Computed values

C4H6ClLiN2 (Pca2_1, No. 29) | r2SCAN+rVV10 | electrons per atom (filled shells, C 2p): 2.7 | band centre from the valence band top (filled shells, C 2p): -4.87 eV | electrons per atom (filled shells, N 2p): 3.6 | band centre from the valence band top (filled shells, N 2p): -3.25 eV | electrons per atom (filled shells, H 1s): 0.6 | band centre from the valence band top (filled shells, H 1s): -5.10 eV
BaSrYBiO6 (F-43m) | DFT-r2SCAN | electrons per atom (filled shells, Bi 6p): 1.1 | band centre from the valence band top (filled shells, Bi 6p): -3.66 eV | electrons per atom (filled shells, O 2p): 5.1 | band centre from the valence band top (filled shells, O 2p): -1.51 eV
C2H8B2F6LiNO (Cmcm, No. 63) | r2SCAN+rVV10 | electrons per atom (filled shells, N 2p): 3.9 | band centre from the valence band top (filled shells, N 2p): -3.89 eV | electrons per atom (filled shells, H 1s): 0.7 | band centre from the valence band top (filled shells, H 1s): -4.15 eV | electrons per atom (filled shells, F 2p): 5.6 | band centre from the valence band top (filled shells, F 2p): -2.95 eV
Nb2N3 (Pnma) | DFT-r2SCAN | electrons per atom (filled shells, Nb 4d): 3.0 | band centre from the Fermi level (filled shells, Nb 4d): -4.67 eV | electrons per atom (filled shells, N 2p): 4.0 | band centre from the Fermi level (filled shells, N 2p): -4.41 eV